First-principles data

## Zn3In5 (Cmmm, no. 65)
r2SCAN results
energy of formation: 0.12 eV per atom

## 4H-SiC, Ni incorporated on the C sublattice (NiC), crystallographic site 2a located at 0, 0, 0.19
r2SCAN with HSE06 band edges results
transition level above valence band (+2/+1): 1.53 eV
transition level below conduction band (+2/+1): 1.61 eV
transition level above valence band (+1/0): 2.04 eV
transition level below conduction band (+1/0): 1.10 eV
transition level above valence band (0/-1): 2.81 eV
transition level below conduction band (0/-1): 0.33 eV

## Zr3C2P (P63/mmc)
r2SCAN results
mean interband ε2 from 800 to 2500 nm: 10

## Na2SiO3 (Cmc21, no. 36)
HSE06 results
remark: doubtful
hole mass (harmonic mean over directions): 3.100 m_e

## Sr2FeAmO6 (Fm-3m, no. 225)
r2SCAN+U shifted to the HSE06 gap results
refractive index at long wavelengths: 2.28
electronic permittivity: 5.21
refractive index at 589 nm: 2.43
onset of direct absorption at 1 per μm: 2.90 eV
calculated onset above band gap: 0.50 eV
onset of direct absorption at 10 per μm: 3.47 eV

## LaNbO4 (I41/a, no. 88), Nb self-interstitial (Nb(i))
r2SCAN with HSE06 band edges results
remark: further charges may be stable
unpaired electrons (charge -1): 0.00

## ordered Sr0.25Ca0.75Se (Cmmm, no. 65)
r2SCAN+rVV10 results
bulk modulus: 52 GPa

## ZnSnAsSb (I212121, no. 24)
r2SCAN results
energy of formation: -0.16 eV per atom